DFT results

ScMnTlBr₆ (space group P3̄1c) by r2SCAN+U+rVV10 → conduction-band effective mass 4.30 mₑ
AlInO₃ (space group R3c) by optB88-vdW → conduction-band effective mass 0.30 mₑ
triclinic tetrathiafulvalene (C₆H₄S₄) by r2SCAN+D3(BJ) (remark: doubtful) → conduction-band effective mass 2.90 mₑ
CeSeCl (space group P2₁/c) by r2SCAN+rVV10 → conduction-band effective mass 29.00 mₑ
SmSrCsCl₆ (space group P3̄1c) by r2SCAN+rVV10 → conduction-band effective mass 9.30 mₑ
La3Ga5SnO14 (space group P321) by r²SCAN → conduction-band effective mass 0.41 mₑ
UPa₃Cs₄S₁₂ (space group Im3̄m) by r2SCAN+rVV10 → conduction-band effective mass 7.60 mₑ
LaLuO3 (space group R-3c) by r²SCAN → conduction-band effective mass 8.10 mₑ
Ga₂Zn₃Se₆ (space group R3), biaxial ε∥ = +1%, (101̄0) plane by r²SCAN → conduction-band effective mass 0.17 mₑ
FeScLa₂O₆ (space group P6̄m2) by r²SCAN → conduction-band effective mass 0.74 mₑ
AgNaO₂ (space group C2/c) by r²SCAN (remark: doubtful) → conduction-band effective mass 1.40 mₑ
Na₄TeO₅ (space group I4) by LDA → conduction-band effective mass 0.44 mₑ
Bi₂AlLiRb₂ (space group Ibam) by HSE06 + SOC → conduction-band effective mass 0.09 mₑ
Cs4La3NpS8 (space group R-3m) by r2SCAN+rVV10 → conduction-band effective mass 0.60 mₑ
In₂Y₂SeS₅ (space group Cm) by r2SCAN+D3(BJ)-ATM → conduction-band effective mass 0.22 mₑ
K3Na2AuO2Te (space group P-4m2), -2% biaxial strain in the (001) plane by HLE17 → conduction-band effective mass 0.68 mₑ
Sr2SiO4 (space group P21/m) by r2SCAN+rVV10 → conduction-band effective mass 0.46 mₑ
NaYGe₂S₄ (space group P2/m) by LAK → conduction-band effective mass 0.65 mₑ
AuCoNa₂H₆ (space group P3̄m1) by r²SCAN → conduction-band effective mass 0.57 mₑ
AgSr₂As (space group Fm3̄m) by r²SCAN (remark: doubtful: the gap is so narrow that the bands may be inverted) → conduction-band effective mass 0.15 mₑ
Rb₂SICl₃Br₂ (space group Fmm2) by r²SCAN → conduction-band effective mass 0.46 mₑ
BiPbNaS₃ (space group P2₁/m) by r2SCAN+rVV10 → conduction-band effective mass 0.30 mₑ
SiO₂ (space group P6₃22) by mBJ → conduction-band effective mass 0.64 mₑ; vs experimental value: SiO2 (amorphous): electron mass 0.5 m_e (film, tunnelling effective mass, thermally grown thin oxide, Fowler-Nordheim tunnelling)
Zr2AtBr5 (space group Amm2) by r2SCAN+rVV10 → conduction-band effective mass 1.50 mₑ
Tl₄IBr₃ (space group Cmmm) by r2SCAN+rVV10 → conduction-band effective mass 0.33 mₑ
C₄H₁₆Cl₆N₂Ti (space group Pnnm) by r2SCAN+rVV10 → conduction-band effective mass 9.80 mₑ
YSc2Al2N5 (space group C2/m), -1% biaxial strain in the (001) plane by r²SCAN (remark: doubtful) → conduction-band effective mass 0.39 mₑ
MgCs₂H₄ (space group I4/mmm) by r²SCAN → conduction-band effective mass 0.46 mₑ
WSr₃O₆ (space group C2/m), biaxial ε∥ = -1%, (010) plane by r²SCAN → conduction-band effective mass 1.00 mₑ
C₁₈H₁₆N₄O₂ (space group P1̄) by HSE06+D3(BJ) (remark: doubtful) → conduction-band effective mass 4.39 mₑ
Si₂H₄O₂SSe (space group Pc), pressure: 2 GPa by rVV10 (remark: doubtful) → conduction-band effective mass 0.83 mₑ
CsAu3S2 (space group P-3m1) by r2SCAN+rVV10 → conduction-band effective mass 0.37 mₑ